Na2AgMnF8 (Cmmm) | r2SCAN+U | largest local spin moment inside an integration sphere: 2.49 Bohr magnetons
KBr2Cl4 (I-42d) | r2SCAN+rVV10 | volume magnetization μ0M: 0.051 T | electron spin polarisation at εF: -44 %
RbBS3 (P21/c) | HSE | theoretical direct band gap: 3.57 eV | theoretical band gap including spin-orbit coupling: 3.47 eV
Ba2MgAg2 (C2/m) | r²SCAN | intensity reflection coefficient at 450 nm: 53 % | intensity reflection coefficient at 550 nm: 61 % | intensity reflection coefficient at 633 nm: 66 % | intensity reflection coefficient at 650 nm: 67 %
Mg2Rh3Zn (Cmmm) | r²SCAN | interband ε2 at 0.5 eV: 54 | interband ε2 at 0.75 eV: 23 | interband ε2 at 1 eV: 15 | interband ε2 at 1.25 eV: 13 | interband ε2 at 1.5 eV: 11 | interband ε2 at 2 eV: 10
ScZr2HgN (P4/mmm) | HSE | bulk modulus: 147 GPa
Ag2HgGeTe2S2 (C2) | r2SCAN+SOC (remark: The undoped crystal's own electrons and holes change the coefficient by 10 μV/K or more up to 10¹⁹ per cm³ at 600 K and up to 10²⁰ at 900 K, and the second set's often at heavier doping and lower temperature too. Those values, of which some even have their sign reversed, hang on the gap, and on giving electrons and holes the same relaxation time. r2SCAN usually makes a gap too narrow. HSE06 gives these bands a gap of 0.75 eV) | Seebeck coefficient S (undoped, DOS scattering, 300 K): -548 μV/K | Seebeck coefficient S (undoped, DOS scattering, 600 K): -274 μV/K | Seebeck coefficient S (undoped, DOS scattering, 900 K): -176 μV/K
Ba3Zn2In (P4/mmm) | r²SCAN | Ba 5d projected DOS at the Fermi level (states/eV per Ba atom): 0.75 | Zn 3d projected DOS at the Fermi level (states/eV per Zn atom): 0.004 | In 5s projected DOS at the Fermi level (states/eV per In atom): 0.048 | In 5p projected DOS at the Fermi level (states/eV per In atom): 0.74
Sc3FeRh2 (P4/mmm) | GGA-PBEsol | bulk modulus: 142 GPa
Li4PaS4 (C2/m) | r²SCAN | m*_DOS (electrons): 13 m₀ | 300 K effective density of conduction-band states NC: 1.2e+21 cm^-3 | energy difference from the first conduction band to the next with the same spin: 0.19 eV | DOS effective mass m*_DOS (holes): 25 m₀ | effective density of states at the valence band edge at 300 K: 3.1e+21 cm^-3 | energy offset ΔE to the next same-spin valence band: 2.19 eV
lanthanum oxyorthosilicate (La2SiO5) (C2/c), O 1s level | HSE | binding energy relative to the valence band maximum: 526.58 eV
CdZn4STe4 (I-4), constrained to the MgZn4STe4 lattice | r²SCAN (remark: without LO-TO splitting) | maximum zone-center phonon frequency (no LO-TO splitting): 281 cm^-1
In0.1875Ga0.8125Sb/In0.25Al0.75Sb on InAs(001) | HSE06+SOC | CBO (In0.25Al0.75Sb − In0.1875Ga0.8125Sb): 0.480 eV | VBO (In0.1875Ga0.8125Sb − In0.25Al0.75Sb): 0.307 eV | theoretical band gap of In0.1875Ga0.8125Sb: 0.439 eV | theoretical band gap of In0.25Al0.75Sb: 1.23 eV
TaW (P21/m) | r²SCAN | Tc (μ* = 0.10): 0.96 K | Tc (μ* = 0.16): 0.17 K
MgMnB4 (P6/mmm) | r²SCAN | wavelength of the dip in R(λ): 610 nm | R at the reflectance dip: 36 %
rock-salt NaF (Fm-3m) | r²SCAN | elastic stiffness C11: 119 GPa | elastic stiffness C12: 22.3 GPa | elastic stiffness C44: 28.8 GPa [lab value: C11 97 GPa (295 K), C12 24 GPa (single crystal, 298 K, adiabatic), C44 28.1 GPa (295 K)]
C18H18N4NiO6 (P-1) | r2SCAN+rVV10 | E_above_hull: 156 meV atom⁻¹ | cohesion energy: 5.06 eV atom⁻¹ | volumetric mass density: 1.71 g/cc
C5H5AgClN3O3 (P21212) | r2SCAN+rVV10 | E_above_hull: 459 meV atom⁻¹ | cohesion energy: 4.48 eV atom⁻¹ | volumetric mass density: 2.42 g/cc
grattarolaite (Fe3O3(PO4)) (R3m) | spin-polarised G0W0 from HSE06 (with r2SCAN+U's spin-orbit coupling added) | splitting between majority- and minority-spin CBMs (HSE06-based G0W0, SOC included): 0.00 eV | G0W0(HSE06) quasiparticle gap including SOC: 4.91 eV | HSE06+G0W0+SOC energy of the lowest empty d level relative to the conduction band minimum: 0.00 eV
Ba8Lu3HfTa4O24 (Pm-3m) | r²SCAN | net magnetization: 0.00 Bohr magnetons per atom
Cu2NiSn3S8 (R-3m) | r²SCAN | bulk modulus: 82 GPa
ZrFe4Si2 (P42/mnm), (100) surface plane, thickness t = 10.3 Å | DFT-LDA | theoretical Eg: 0.00 eV
Rb2BaThSe4 (P2/m) | r2SCAN+rVV10 | centre of gravity of the occupied Th 5f states with respect to the top of the valence band: -0.80 eV | Se 4p orbital occupancy per atom: 5.0 | centre of gravity of the occupied Se 4p states with respect to the top of the valence band: -1.16 eV
Pb2(BO3)Br (P321), at a temperature of 300 K | r²SCAN | κph: 0.90 W m⁻¹ K⁻¹ | isotope-pure lattice thermal conductivity (LTC): 0.92 W m⁻¹ K⁻¹ | lattice thermal conductivity at a crystallite size of 100 nm: 0.81 W m⁻¹ K⁻¹ | lattice thermal diffusivity: 0.59 mm²/s | volumetric heat capacity at constant volume: 1.52 MJ/(m³ K)
potassium hexafluorocuprate(III) (K3CuF6) (P-1) | r²SCAN | avg. Bader charge (K): 0.90 e | avg. Bader charge (Cu): 1.75 e | avg. Bader charge (F): -0.74 e
Mg5FeNi2O8 (P4/mmm) | HSE (remark: not the ground state) | atomic volume: 9.4 A^3/atom
Mg2Pd2In3 (C2/m) | GGA-PBEsol | atomic volume: 20.0 A^3/atom
film of Cu3Au-type NbIr3 (100) on body-centered cubic Nb (110) | r2SCAN+rVV10 | ideal work of separation: 6.32 J/m² | closest atomic contact across the interface: 2.65 Å | work function difference (NbIr3 minus Nb): 0.35 eV
CoNiSi4 (P4/mmm), dilute Ga dopant | r²SCAN (remark: it replaces Si) | ΔH_soln (at solute saturation): 0.28 eV | ΔV: 3.1 Å³ per solute atom
CaYAgZn (P4mm), (100) surface plane, a half layer of AgZn termination above CaY | r²SCAN | mean of the two principal surface stresses (tension positive): 0.4 N/m
Ba8Ti3Nb4O24 (P3m1) | r²SCAN | net magnetization: 0.00 Bohr magnetons per atom
β-AlGaO3/β-Al1.25In0.25Ga0.5O3 heterojunction on a (001) β-Al1.25In0.25Ga0.5O3 substrate | a dielectric-dependent hybrid+SOC (remark: this method failed a lab check: barrier for holes) | VBO (β-AlGaO3 − β-Al1.25In0.25Ga0.5O3): 0.077 eV